First-principles data

| Crystal | Symmetry | Theory | Remark | Result |
|---|---|---|---|---|
| calcium magnesium vanadium fluoride CaMgVF6 | P-31c | r2SCAN+U | - | average spin moment per V atom including induced moments 3 μB |
| Y-Cd compound YCd3 | Cmcm | r2SCAN | metallic, and in good metals electrons carry most of the heat | electronic contribution to the thermal conductivity at room temperature (Wiedemann–Franz law) 38 W m⁻¹ K⁻¹; B/G 2.51; longitudinal sound velocity 3.57 km/s; shear wave velocity 1.82 km/s; mean acoustic wave velocity 2.04 km/s; T_Debye 213 K; minimum lattice thermal conductivity 0.49 W m⁻¹ K⁻¹ |
| rubidium neptunium fluoride Rb4NpF10 | I4/m | r2SCAN+U | - | saturation magnetization 0.039 T; P(E_F) 100 % |
| Rb10O3Br4 | I4/mmm | r2SCAN+rVV10 | - | energy above the hull (EAH) 19 meV per atom; atomization energy per atom 2.87 eV/atom; mass density 3.59 g/cc |